crystal, symmetry, functional, result
Zr₄AsN₂S, P6̄m2, r²SCAN, nearest-neighbour bond length d(Zr–N) 2.30 Å; nearest-neighbour bond length d(Zr–S) 2.68 Å; nearest-neighbour bond length d(Zr–As) 2.73 Å
C₁₈H₂₀CoN₄O₆, P1̄, r2SCAN+rVV10, nearest-neighbour bond length d(H–O) 0.98 Å; nearest-neighbour bond length d(N–H) 1.02 Å; nearest-neighbour bond length d(H–C) 1.08 Å; nearest-neighbour bond length d(C–O) 1.26 Å; nearest-neighbour bond length d(N–C) 1.32 Å; nearest-neighbour bond length d(Co–O) 2.08 Å
Ga₂Co₂Cr₃, R3m, r²SCAN, distance between nearest chromium atoms 2.47 Å; nearest-neighbour bond length d(Co–Ga) 2.48 Å; nearest-neighbour bond length d(Cr–Co) 2.49 Å
C₅H₅CuN₃O₅, Pnma, r2SCAN+rVV10, nearest-neighbour bond length d(C–H) 1.08 Å; nearest-neighbour bond length d(O–N) 1.25 Å; nearest-neighbour bond length d(C–O) 1.26 Å; nearest-neighbour bond length d(C–N) 1.33 Å; nearest-neighbour bond length d(Cu–O) 1.96 Å
Pu₂PaMnO₈, P1̄, r²SCAN, nearest-neighbour bond length d(Mn–O) 1.91 Å; nearest-neighbour bond length d(Pa–O) 2.14 Å; nearest-neighbour bond length d(Pu–O) 2.23 Å
In₆AgSr₂, C2/m, r²SCAN, nearest-neighbour bond length d(Ag–In) 2.85 Å; nearest-neighbour bond length d(Sr–In) 3.45 Å
BaGeO₃, C2/c, r²SCAN, nearest-neighbour bond length d(Ge–O) 1.71 Å; nearest-neighbour bond length d(Ba–O) 2.64 Å
AlV₁₂As₃, Pmmm, r²SCAN, distance between nearest vanadium atoms 2.34 Å; nearest-neighbour bond length d(V–As) 2.62 Å; nearest-neighbour bond length d(V–Al) 2.65 Å
Pd₆RuNb₂, C2/m, r²SCAN, nearest-neighbour bond length d(Nb–Ru) 2.65 Å; nearest-neighbour bond length d(Nb–Pd) 2.66 Å; distance between nearest palladium atoms 2.70 Å
La2Zn2Al, Cmmm, r²SCAN, distance between nearest zinc atoms 2.67 Å; nearest-neighbour bond length d(Zn–Al) 2.77 Å; nearest-neighbour bond length d(La–Zn) 3.20 Å
PuTlTeO₆, C2/m, r²SCAN, nearest-neighbour bond length d(Te–O) 1.91 Å; nearest-neighbour bond length d(Pu–O) 2.08 Å; nearest-neighbour bond length d(Tl–O) 2.84 Å
K₂SbBr₅, C2, r2SCAN+rVV10, nearest-neighbour bond length d(Sb–Br) 2.62 Å; nearest-neighbour bond length d(K–Br) 3.22 Å
Ca5MgPd6, Immm, r²SCAN, nearest-neighbour bond length d(Mg–Pd) 2.82 Å; nearest-neighbour bond length d(Ca–Pd) 2.92 Å
Eu3GaP3, Cmce, r2SCAN+rVV10, nearest-neighbour bond length d(Ga–P) 2.40 Å; nearest-neighbour bond length d(Eu–Ga) 2.95 Å; nearest-neighbour bond length d(Eu–P) 2.95 Å
InCoTi₂, P4/mmm, r²SCAN, nearest-neighbour bond length d(Ti–Co) 2.63 Å; nearest-neighbour bond length d(Ti–In) 2.93 Å
IrYbSb, Pnma, r²SCAN, nearest-neighbour bond length d(Ir–Sb) 2.65 Å; nearest-neighbour bond length d(Yb–Ir) 3.00 Å